First-principles data

When LiGaO2 (Pna21) is measured, the refractive index is 1.7617 (single crystal, at 620 nm, greatest principal value).
Q: What does PBEsol give for α-LiGaO2 in R-3m?
A: The C_p at 300 K is 78.84 J/(mol K), the S_298.15 is 65.92 J/(mol K), the orientationally averaged refractive index in the long-wavelength limit is 1.933 and the birefringence Δn (n_e − n_o) is -0.156.